DFT results

[r2SCAN] NiPdSb4 (P2_1/c): unit cell volume (Z = 2) = 262.0 Å³